{"compound": "PdRh4Hf5", "space_group": "P4/mmm", "method": "r2SCAN", "optical absorption per unit volume of a small spherical particle in water between 400 and 700 nm [μm²/μm³]": 24, "optical absorption per unit volume of a small spherical particle in water between 700 and 1350 nm [μm²/μm³]": 5.2}
{"compound": "Ni5Mg7La", "space_group": "Imm2", "method": "r2SCAN", "optical absorption per unit volume of a small spherical particle in water between 400 and 700 nm [μm²/μm³]": 18, "optical absorption per unit volume of a small spherical particle in water between 700 and 1350 nm [μm²/μm³]": 4.8}
{"compound": "Ga2RhZr6", "space_group": "P-62m", "method": "r2SCAN", "optical absorption per unit volume of a small spherical particle in water between 400 and 700 nm [μm²/μm³]": 14, "optical absorption per unit volume of a small spherical particle in water between 700 and 1350 nm [μm²/μm³]": 5.5}
{"compound": "C15 Fe2Gd", "space_group": "Fd-3m", "method": "r2SCAN", "optical absorption per unit volume of a small spherical particle in water between 400 and 700 nm [μm²/μm³]": 14, "optical absorption per unit volume of a small spherical particle in water between 700 and 1350 nm [μm²/μm³]": 4.5}
{"compound": "In2TiZr", "space_group": "P4/mmm", "method": "r2SCAN", "optical absorption per unit volume of a small spherical particle in water between 400 and 700 nm [μm²/μm³]": 15, "optical absorption per unit volume of a small spherical particle in water between 700 and 1350 nm [μm²/μm³]": 6.1}
{"compound": "GaCu3Sr", "space_group": "Imma", "method": "r2SCAN", "optical absorption per unit volume of a small spherical particle in water between 400 and 700 nm [μm²/μm³]": 27, "optical absorption per unit volume of a small spherical particle in water between 700 and 1350 nm [μm²/μm³]": 4.0}
{"compound": "La3Mg3PdIn2", "space_group": "P-62m", "method": "r2SCAN", "optical absorption per unit volume of a small spherical particle in water between 400 and 700 nm [μm²/μm³]": 23, "optical absorption per unit volume of a small spherical particle in water between 700 and 1350 nm [μm²/μm³]": 6.0}
{"compound": "Na3Cl", "space_group": "P4/mmm", "method": "r²SCAN+rVV10", "optical absorption per unit volume of a small spherical particle in water between 400 and 700 nm [μm²/μm³]": 80, "optical absorption per unit volume of a small spherical particle in water between 700 and 1350 nm [μm²/μm³]": 7.4}